Computed values

formula  symmetry  case  theory  computed energy gap [eV]  measured
Pb₂Y₂O₇ (lead yttrium oxide)  Fd3̄m  -  hybrid DFT (HSE06)  2.32  -
RbNa₂NiO₂ (rubidium sodium nickel oxide)  I4/mmm  (100) slab, 4.6 Å film  hybrid DFT (HSE06)  1.28  -
YSc₄GaN₆ (yttrium scandium gallium nitride)  P3m1  on the lattice of YSc4InN6  evGW0@r2SCAN  1.30  -
Ag-Au-Cu compound Ag₄Au₂Cu  Immm  -  hybrid DFT (HSE06)  0.00  -
C8H6Br4  P-1  at 6 GPa  TASK  3.40  -
Np₂SnCl₈ (neptunium tin chloride)  C2/m  -  hybrid DFT (HSE06)  3.02  -
ordered Hf₀.₇₅Zr₀.₂₅Pb₂  Cm  -  DFT-PBEsol  0.00  -
PbLa4Se3  I4/mmm  -  hybrid DFT (HSE06)  0.00  -
NaCl-type KI  -  -  r2SCAN+D3  4.66  band gap 6.3 eV (rocksalt, 80 K, direct, Γ15(3/2)-Γ1 interband threshold, optical absorption)
BaₓCa₁₋ₓWO₄ (x = 0.75)  I4₁/a  statistically disordered mixed crystal  hybrid DFT (HSE06)  6.17  -
PbLaO (lead lanthanum oxide)  P4/nmm  -  DFT (r2SCAN)  0.00  -
Li3CuAt4  I-42m  -  hybrid DFT (HSE06)  3.20  -